Within rMGGAC, VCo3Se4 (P-43m) is found to have a density of states within about 0.2 eV of the Fermi level of 0.710 states/eV per atom.
Ba2PtNiS6 (Fm-3m, no. 225) was studied in r2SCAN, where its density of states within about 0.2 eV of the Fermi level equals 1.059 states/eV per atom.
W4Ni (I4/m) was studied in OFR2 (remark: doubtful: the average over energy may be far from the value at the Fermi level itself, and can even change the other way), where its density of states within about 0.2 eV of the Fermi level equals 0.884 states/eV per atom.
Within rVV10, CoRu2Sb (Fm-3m, no. 225) (+3% biaxial strain parallel to (111), zero out-of-plane strain) is found to have a density of states within about 0.2 eV of the Fermi level of 1.117 states/eV per atom, a mean Fermi velocity of 2.063 10⁵ m/s, a spin polarisation near the Fermi level of -28.96 %, a largest spin moment on one atom of 1.861 μB, a magnetocrystalline anisotropy (positive for an easy axis) of -0.040 meV/atom and a magnetocrystalline anisotropy per volume (positive for an easy axis) of -0.400 MJ/m³.
Within LAK, CrPt4 (I4/m, no. 87) (remark: not the ground state) is found to have a density of states within about 0.2 eV of the Fermi level of 1.269 states/eV per atom and a largest spin moment on one atom of 0.283 μB.
Within SG4, Hf2RuN3 (Immm, no. 71) is found to have a density of states within about 0.2 eV of the Fermi level of 0.232 states/eV per atom.
Within PBEsol+SOC, NdCuIn3 (I4mm) is found to have a density of states within about 0.2 eV of the Fermi level of 1.292 states/eV per atom, a largest spin moment on one atom of 3.142 μB and a largest orbital moment on one atom, in size of 2.368 μB.
Within OFR2, tetragonal TiIr (under uniaxial strain of -2.4% in the [001] direction) is found to have a density of states within about 0.2 eV of the Fermi level of 0.936 states/eV per atom, a mean Fermi velocity of 4.175 10⁵ m/s and a uniaxial stress, positive in tension of -5.367 GPa.
Ru3Ni2Al5 (P2/m, no. 10) was studied in LAK, where its density of states within about 0.2 eV of the Fermi level equals 0.210 states/eV per atom.
TiHf4AlC2 (P-6m2, no. 187) was studied in TM, where its density of states within about 0.2 eV of the Fermi level equals 0.392 states/eV per atom.
Within rMS-RPBEl, Zr5MoRh4(110) (P4/mmm, no. 123) (4.7 Å thick) (remark: doubtful) is found to have a density of states within about 0.2 eV of the Fermi level of 0.931 states/eV per atom.
Within optB88-vdW, Fe3Ir4Ga (P4/mmm, no. 123) is found to have a density of states within about 0.2 eV of the Fermi level of 1.055 states/eV per atom, a spin polarisation near the Fermi level of -26.37 % and a largest spin moment on one atom of 3.063 μB.
Within r2SCAN, TaPd5Al4(101) (P4/mmm, no. 123) (5.8 Å thick) is found to have a density of states within about 0.2 eV of the Fermi level of 0.513 states/eV per atom.
CuAl5 (P-3m1, no. 164) (in the unit cell of AgAl5) was studied in OFR2, where its density of states within about 0.2 eV of the Fermi level equals 0.416 states/eV per atom.
C54 titanium disilicide (Fddd, no. 70) ((001) in-plane biaxial strain of -2.4%) was studied in AM05, where its density of states within about 0.2 eV of the Fermi level equals 0.362 states/eV per atom, its energy relative to the unstrained cell equals 19.77 meV/atom and its mean in-plane stress, positive in tension equals -10.24 GPa.
Within PBEsol, PuPd2Si2(100) (I4/mmm, no. 139) (6.1 Å thick) (remark: not the ground state) is found to have a density of states within about 0.2 eV of the Fermi level of 2.056 states/eV per atom, a spin polarisation near the Fermi level of 70.55 % and a largest spin moment on one atom of 5.373 μB.
ordered Ge0.25Si0.75 (Cc, no. 9) (under uniaxial strain of -1.5% in the [100] direction) was studied in LDA, where its density of states within about 0.2 eV of the Fermi level equals 0.136 states/eV per atom.
Ag3TiAl4 (P4/mmm, no. 123) was studied in r2SCAN+rVV10, where its density of states within about 0.2 eV of the Fermi level equals 0.393 states/eV per atom.
Within HSE06, WMoSi2C4 (P3m1) is found to have a density of states within about 0.2 eV of the Fermi level of 0.267 states/eV per atom.
Within r2SCAN, Cu2SnTe3 (Imm2) is found to have a density of states within about 0.2 eV of the Fermi level of 0.092 states/eV per atom.
Within LAK, 1T-PdSe2 (P-3m1) (remark: doubtful: it relaxed to a cell whose proportions differ from the given one's by over 8%) is found to have a density of states within about 0.2 eV of the Fermi level of 0.287 states/eV per atom and a mean Fermi velocity of 3.472 10⁵ m/s.
Within BLYP, Ta7In (Cmmm) is found to have a density of states within about 0.2 eV of the Fermi level of 0.795 states/eV per atom.
CeAuGe (P63mc) was studied in r2SCAN (remark: doubtful: the average over energy may be far from the value at the Fermi level itself, and can even change the other way), where its density of states within about 0.2 eV of the Fermi level equals 2.841 states/eV per atom.
Cd3BN3 (P4/mmm, no. 123) was studied in WC, where its density of states within about 0.2 eV of the Fermi level equals 0.083 states/eV per atom, its shear modulus (Hill average) equals 34.93 GPa, its Young's modulus (Hill average) equals 95.61 GPa, its elastic constant C11 equals 210.1 GPa, its elastic constant C12 equals 96.07 GPa and its elastic constant C13 equals 75.69 GPa.